{"formula": "rhombohedral Er2Mn5Fe6Co6", "sg": "R-3m", "xc": "DFT-PBE", "volume of the conventional unit cell (hexagonal axes, 57 atoms) [Å³]": 730.7}
{"formula": "orthorhombic ordered In0.5Ga0.5As", "sg": "Pmm2", "xc": "DFT-PBEsol", "volume of the conventional unit cell [Å³]": 82.28, "number of atoms in the cell": 4}
{"formula": "lautite (CuAsS)", "xc": "PET-MAD-S 1.6 (machine-learned potential)", "volume of the conventional unit cell [Å³]": 232.1, "number of formula units Z": 4}
{"formula": "trigonal Cd2Zn2S3Se", "sg": "P3m1", "xc": "PET-OMat-S (machine-learned potential)", "volume of the conventional unit cell [Å³]": 191.7, "number of formula units Z": 1, "volume per atom [Å³]": 23.96}
{"formula": "triclinic ZnHg2Se2Te", "sg": "P1", "xc": "Stillinger-Weber (force field)", "volume of the conventional unit cell (12 atoms) [Å³]": 336.8, "volume per atom [Å³]": 28.06}
{"formula": "cubic BaSrGe2O6", "sg": "Fm-3m", "xc": "SCAN", "volume of the conventional unit cell [Å³]": 463.5, "number of formula units Z": 4}
{"formula": "rhombohedral rubidium hexafluoroiridate(V)", "sg": "R-3m", "xc": "Hartree-Fock", "volume of the conventional unit cell (hexagonal axes) [Å³]": 446.7, "number of formula units Z": 3, "volume per atom [Å³]": 18.61}
{"formula": "rhombohedral HfOHI", "sg": "R-3m", "xc": "r2SCAN+D3(BJ)", "volume of the conventional unit cell (hexagonal axes) [Å³]": 376.3, "number of atoms in the cell": 24, "volume per atom [Å³]": 15.68}